Calculated properties

[PBEsol] Mo2IrAg2Pt3 (Pmm2), on the lattice of Mo2IrCo2Pt3: bulk modulus B = 396 GPa
[PET-MAD-S 1.6 (machine-learned potential)] Sc6Se5 (C2/m): bulk modulus B = 82 GPa
[r2SCAN] CaGd4Bi4O13 (C2/m): bulk modulus B = 46 GPa
[r2SCAN] Cu2HgSiSeS3 (Cm): bulk modulus B = 76 GPa